Computed values

formula	method	remark	inverse interfacial capacitance density including ionic relaxation [m²/F]	ΔEOT (relaxed ions) [Å]
trigonal Ca(OH)2(0001) grown on cubic Fe(111)	r²SCAN+rVV10	an idealized interface; this method failed its lab check	-4.5	-1.5